formula	symmetry	functional	result
La$_{2}$FePtO$_{6}$	P$\bar{1}$	r2SCAN+U	mean Bader basin volume (La) 17.9 Å³; mean Bader basin volume (Fe) 8.6 Å³; mean Bader basin volume (Pt) 12.2 Å³; mean Bader basin volume (O) 11.8 Å³
Sc2GeSe4	Fd-3m	HSE06	calculated least direct gap 1.29 eV; calculated band gap with spin-orbit coupling 1.22 eV